First-principles data

indium(II) telluride (InTe) (No. 58), carriers: holes; PBEsol, with HSE06's band energies; hole mobility μ_h along the most favorable axis, calculated with full matrix elements: 160 cm² V⁻¹ s⁻¹; μ(m*_DOS/m_0)^(3/2) for holes: 87 cm² V⁻¹ s⁻¹; momentum relaxation time τ_m for holes: 40 fs; magnitude of the Seebeck coefficient at a hole concentration of 10¹⁸ cm⁻³ in that model: 430 μV/K; ρ_acoustic/ρ_total for holes, to the nearest 5%: 5 %; density of states effective mass m*_d of holes from HSE06 bands: 0.69 m0